Simulation summary

ReTe₂Cl₁₂ (P1̄) / r²SCAN+rVV10 / Re-projected mean phonon frequency 134 1/cm / Te-projected mean phonon frequency 133 1/cm / Cl-projected mean phonon frequency 176 1/cm
C12H10Cl2HgN2O4 (P-1) / r²SCAN+rVV10 / N-projected mean phonon frequency 715 1/cm / H-projected mean phonon frequency 1669 1/cm / Hg-projected mean phonon frequency 70 1/cm / C-projected mean phonon frequency 880 1/cm / O-projected mean phonon frequency 501 1/cm / Cl-projected mean phonon frequency 145 1/cm
Ba₂SrGa₂As₄ (C2/m) / r²SCAN+rVV10 / centroid of the phonon DOS 126 1/cm / Debye characteristic temperature from the first moment of the phonon spectrum 241 K / width of the largest phonon bandgap 27 1/cm / ZPVE 23.3 meV atom⁻¹ / gravimetric heat capacity at constant volume (298 K) 0.270 J g⁻¹ K⁻¹
LaGaOS₂ (Pbcm) / r2SCAN meta-GGA / La-projected mean phonon frequency 107 1/cm / Ga-projected mean phonon frequency 216 1/cm / O-projected mean phonon frequency 439 1/cm / S-projected mean phonon frequency 237 1/cm
MgCdPu2O8 (Cmmm) / r2SCAN meta-GGA / Mg-projected mean phonon frequency 267 1/cm / Cd-projected mean phonon frequency 134 1/cm / Pu-projected mean phonon frequency 159 1/cm / O-projected mean phonon frequency 381 1/cm
Rb₃K₃SrI₈ (R3̄m) / r²SCAN+rVV10 / Rb-projected mean phonon frequency 69 1/cm / K-projected mean phonon frequency 103 1/cm / Sr-projected mean phonon frequency 104 1/cm / I-projected mean phonon frequency 58 1/cm
Ca₄SnS₅ (I4) / r2SCAN meta-GGA / Ca-projected mean phonon frequency 179 1/cm / Sn-projected mean phonon frequency 88 1/cm / S-projected mean phonon frequency 200 1/cm
γ-MnS / r2SCAN meta-GGA / Mn-projected mean phonon frequency 160 1/cm / S-projected mean phonon frequency 245 1/cm
RbNa2Au3As2 (R-3m) / r²SCAN+rVV10 / Rb-projected mean phonon frequency 79 1/cm / Na-projected mean phonon frequency 119 1/cm / Au-projected mean phonon frequency 77 1/cm / As-projected mean phonon frequency 152 1/cm
La2Rh3Sn5 (Ibam) / r2SCAN meta-GGA / La-projected mean phonon frequency 94 1/cm / Rh-projected mean phonon frequency 137 1/cm / Sn-projected mean phonon frequency 129 1/cm
FeCo₂B (Pnma) / r2SCAN meta-GGA / Fe-projected mean phonon frequency 210 1/cm / Co-projected mean phonon frequency 227 1/cm / B-projected mean phonon frequency 507 1/cm
Y₂ZnMnO₆ (P2₁/c) / r²SCAN+U / Y-projected mean phonon frequency 182 1/cm / Zn-projected mean phonon frequency 186 1/cm / Mn-projected mean phonon frequency 349 1/cm / O-projected mean phonon frequency 428 1/cm
NaBaSc(BO₃)₂ (R3̄) / r2SCAN meta-GGA / Na-projected mean phonon frequency 151 1/cm / Ba-projected mean phonon frequency 107 1/cm / Sc-projected mean phonon frequency 293 1/cm / B-projected mean phonon frequency 898 1/cm / O-projected mean phonon frequency 461 1/cm
CuPt₃O₈ (R3̄m) / r²SCAN+rVV10 / centroid of the phonon DOS 402 1/cm / Debye characteristic temperature from the first moment of the phonon spectrum 771 K / width of the largest phonon bandgap 0 1/cm / ZPVE 74.7 meV atom⁻¹ / gravimetric heat capacity at constant volume (298 K) 0.277 J g⁻¹ K⁻¹
Ag2CoCr2S6 (C2/m) / r2SCAN meta-GGA / Ag-projected mean phonon frequency 84 1/cm / Co-projected mean phonon frequency 246 1/cm / Cr-projected mean phonon frequency 226 1/cm / S-projected mean phonon frequency 279 1/cm
Ga5As3S3 (Pmm2) / r2SCAN meta-GGA / Ga-projected mean phonon frequency 178 1/cm / As-projected mean phonon frequency 193 1/cm / S-projected mean phonon frequency 244 1/cm
AgZnCr₄Se₈ (F4̄3m) / r2SCAN meta-GGA / Ag-projected mean phonon frequency 103 1/cm / Zn-projected mean phonon frequency 135 1/cm / Cr-projected mean phonon frequency 209 1/cm / Se-projected mean phonon frequency 155 1/cm
La₂ZnRuO₆ (R3̄) / r2SCAN meta-GGA / La-projected mean phonon frequency 119 1/cm / Zn-projected mean phonon frequency 187 1/cm / Ru-projected mean phonon frequency 255 1/cm / O-projected mean phonon frequency 368 1/cm
AgMn₂InTe₄ (I4̄2m) / r²SCAN+rVV10 / Ag-projected mean phonon frequency 79 1/cm / Mn-projected mean phonon frequency 156 1/cm / In-projected mean phonon frequency 116 1/cm / Te-projected mean phonon frequency 105 1/cm
Ba₂Ca₂Cu₃HgO₈ (P4/mmm) / r2SCAN meta-GGA / centroid of the phonon DOS 264 1/cm / Debye characteristic temperature from the first moment of the phonon spectrum 507 K / width of the largest phonon bandgap 0 1/cm / ZPVE 49.1 meV atom⁻¹ / gravimetric heat capacity at constant volume (298 K) 0.389 J g⁻¹ K⁻¹
La₃CuGeSe₇ (P6₃) / r²SCAN+rVV10 / La-projected mean phonon frequency 106 1/cm / Cu-projected mean phonon frequency 133 1/cm / Ge-projected mean phonon frequency 205 1/cm / Se-projected mean phonon frequency 142 1/cm
monazite PrPO₄ / r2SCAN meta-GGA / Pr-projected mean phonon frequency 140 1/cm / P-projected mean phonon frequency 647 1/cm / O-projected mean phonon frequency 505 1/cm
MgSbF6 (R-3) / r2SCAN meta-GGA / Mg-projected mean phonon frequency 328 1/cm / Sb-projected mean phonon frequency 187 1/cm / F-projected mean phonon frequency 251 1/cm
Pr₃Si₆N₁₁ (P4bm) / r2SCAN meta-GGA / Pr-projected mean phonon frequency 140 1/cm / Si-projected mean phonon frequency 536 1/cm / N-projected mean phonon frequency 603 1/cm
kyawthuite (BiSbO₄) / r2SCAN meta-GGA / Bi-projected mean phonon frequency 109 1/cm / Sb-projected mean phonon frequency 239 1/cm / O-projected mean phonon frequency 440 1/cm
spinel Co₂FeS₄ / r2SCAN meta-GGA / centroid of the phonon DOS 264 1/cm / Debye characteristic temperature from the first moment of the phonon spectrum 506 K / width of the largest phonon bandgap 0 1/cm / ZPVE 49.1 meV atom⁻¹ / gravimetric heat capacity at constant volume (298 K) 0.501 J g⁻¹ K⁻¹
olivine CoPO₄ / r²SCAN+U / Co-projected mean phonon frequency 231 1/cm / P-projected mean phonon frequency 617 1/cm / O-projected mean phonon frequency 514 1/cm
Ce3(BO3)2Cl3 (P63/m) / r²SCAN+U / Ce-projected mean phonon frequency 120 1/cm / B-projected mean phonon frequency 901 1/cm / O-projected mean phonon frequency 464 1/cm / Cl-projected mean phonon frequency 163 1/cm
Ge₂P₂S₆ (P2₁/c) / r2SCAN meta-GGA / Ge-projected mean phonon frequency 118 1/cm / P-projected mean phonon frequency 402 1/cm / S-projected mean phonon frequency 235 1/cm
HfZrRh₂Sb₂ (R3m) / r2SCAN meta-GGA / Hf-projected mean phonon frequency 128 1/cm / Zr-projected mean phonon frequency 182 1/cm / Rh-projected mean phonon frequency 169 1/cm / Sb-projected mean phonon frequency 153 1/cm
K₃NpO₄ (P2/c) / r2SCAN meta-GGA / K-projected mean phonon frequency 137 1/cm / Np-projected mean phonon frequency 142 1/cm / O-projected mean phonon frequency 342 1/cm
FePdSbO6 (P-31c) / r²SCAN+U / Fe-projected mean phonon frequency 214 1/cm / Pd-projected mean phonon frequency 277 1/cm / Sb-projected mean phonon frequency 232 1/cm / O-projected mean phonon frequency 476 1/cm